According to r2SCAN+rVV10 with HSE06 band edges, Se on the Cl site (Se_Cl) in triclinic C₂₁H₁₄BrClN₂ (P1̄) (at the chemical potentials of the host's decomposition phases) has a defect formation energy E^f for a mid-gap Fermi level of 0.09 eV.
At the r2SCAN with HSE06 band edges level, a H interstitial (Hᵢ) in tetragonal SrAu₂O₄ (I4₁/a) (at the chemical potentials of the host's decomposition phases) shows a defect formation energy E^f for a mid-gap Fermi level of 1.46 eV.